Simulation summary

r2SCAN run on RbNaSmTaO5 (#129) (remark: 4f moments left out) finished: net moment per formula unit = 0.00 μB
HSE06 run on Na3PS4 (P-43m) finished: net moment per formula unit = 0.00 μB